Within DFT-LDA, 2H-vanadium ditelluride is found to have a cell volume of 143.4 Å³ and a number of formula units Z of 2. MgCuGeO4 [Imma] was studied in r2SCAN meta-GGA, where its cell volume (28 atoms) equals 285.0 Å³. Within r2SCAN meta-GGA, rock-salt ScN [Fm-3m] is found to have a cell volume (8 atoms) of 91.00 Å³. Within r2SCAN meta-GGA, Cu5Pt3 [Cmmm] is found to have a cell volume of 208.4 Å³ and a number of formula units Z of 2. MgSnO2 [P4mm] was studied in r²SCAN+D3(BJ), where its cell volume equals 203.9 Å³, its number of atoms in the cell equals 12 and its volume per atom equals 16.99 Å³. Within SevenNet-l3i5+D3(BJ) (machine-learned potential), 1T-hafnium diselenide is found to have a cell volume (3 atoms) of 73.46 Å³. Within DFT (PBEsol), Al2GaAs3 [P3m1] is found to have a cell volume of 274.3 Å³ and a number of formula units Z of 2. ZnAg2RbF5 [Immm] was studied in r2SCAN meta-GGA, where its cell volume equals 272.9 Å³ and its number of atoms in the cell equals 18. Within DFT (PBE), BiSeCl (bismuth selenochloride) [Pnma] (remark: doubtful: this method may have relaxed the cell to another structure than the given one) is found to have a cell volume (12 atoms) of 418.2 Å³. Within r2SCAN meta-GGA, BiNd3O6 [Ia-3] is found to have a cell volume (Z = 8) of 1378 Å³. Within DFT (PBEsol), hexagonal Gd2O3 [P-3m1] is found to have a cell volume (Z = 1) of 69.37 Å³. Ba7CaZr8O24 [Pm-3m] was studied in rigid-ion Morse (force field), where its cell volume equals 587.2 Å³ and its number of atoms in the cell equals 40. Pb2Cs2Cl3I3 [P-4m2] was studied in DFT (PBE), where its cell volume (10 atoms) equals 455.6 Å³. TlSe-type thallium indium diselenide was studied in DFT (PBEsol), where its cell volume (Z = 4) equals 434.7 Å³. Within r2SCAN meta-GGA, Zn2HgBe3Te6 [Cm] is found to have a cell volume of 638.3 Å³ and a number of atoms in the cell of 24. Within DFT-LDA, AlAgNaF6 [C2] is found to have a cell volume (Z = 2) of 219.7 Å³ and a volume per atom of 12.20 Å³.